We ran r2SCAN+DMFT at 600 K with a fixed double counting on hexagonal Mn5Si3 (P63/mcm) (double counting: fixed, bands: r2scan, kelvin: 600, wavelength: 5000) and found that its band gap in the paramagnetic state (DMFT optics) is 0.0 eV, its DMFT-calculated reflectivity R at λ = 5000 nm is 82 %, its α(5000 nm) from DMFT is 24.5 per μm, its DMFT optical conductivity integrated up to 0.5 eV, normalized to the band-structure value is 106 %, its share of incident solar energy absorbed by a flat surface in DMFT is 47.5 % and its visible light transmittance of a 10 nm metal film (DMFT) is 31 %. As measured, Mn5Si3 (P63/mcm) has a band gap of 0 eV (metallic, no gap).